TPSS gives CaGaSiH in P3m1 a unit cell volume of 68.00 Å³ and a number of atoms in the cell of 4.

PET-MAD-S 1.6 (machine-learned potential) predicts that Sc2In in P6_3/mmc has a unit cell volume of 138.5 Å³ and a number of atoms in the cell of 6.

r2SCAN gives NaNd3Al2O8 in Amm2 a volume of the conventional unit cell of 333.2 Å³ and a number of formula units Z of 2.

LDA predicts that MgZnSn2Sb4 in I-4 has a unit cell volume of 1520 Å³, a number of formula units Z of 6 and a volume per atom of 31.66 Å³.